Simulation summary

Within r2SCAN, Rb2Ni3Se4 in Fddd is found to have a volume of the unit cell (Z = 8) of 1797 Å³ and a volume per atom of 24.96 Å³.
antimonselite (Sb2Se3) was studied in rev-vdW-DF2, where its volume of the unit cell (Z = 4) equals 547.6 Å³.
ordered Sn0.25Si0.75Te2 in C2, monoclinic was studied in MACE-MPA-0 (machine-learned potential), where its volume of the unit cell (24 atoms) equals 866.9 Å³.
Within r²SCAN+U, CsLaCuF6 in Imma is found to have a volume of the unit cell (Z = 4) of 632.2 Å³ and a volume per atom of 17.56 Å³.
the strontium rhodium iridium oxide SrRhIrO6 in P312, trigonal was studied in r2SCAN, where its volume of the unit cell (Z = 1) equals 125.1 Å³.
inverse spinel NiFe2O4 in Imma was studied in r²SCAN+U, where its volume of the unit cell (28 atoms) equals 301.3 Å³ and its volume per atom equals 10.76 Å³.
Within SCAN, IrAs3 in Im-3 is found to have a volume of the unit cell of 607.4 Å³ and a number of formula units Z of 8.
Within PET-OMAD-S (machine-learned potential), ZrAgGa2 intermetallic in P4/mmm, tetragonal is found to have a volume of the unit cell of 68.41 Å³ and a number of atoms in the cell of 4.
the lead gallium vanadium oxide Pb2GaVO6 in P4/mmm, tetragonal was studied in vdW-DF-cx, where its volume of the unit cell equals 116.1 Å³ and its number of atoms in the cell equals 10.
Within r²SCAN+rVV10, In2HfO3 in Pnma is found to have a volume of the unit cell of 466.3 Å³ and a number of atoms in the cell of 24.
Within r2SCAN, GdTc4Ge2 in Cmmm is found to have a volume of the unit cell of 240.5 Å³, a number of atoms in the cell of 14 and a volume per atom of 17.18 Å³.
rocksalt SrS in Fm-3m, cubic was studied in PBE, where its volume of the unit cell (8 atoms) equals 224.2 Å³.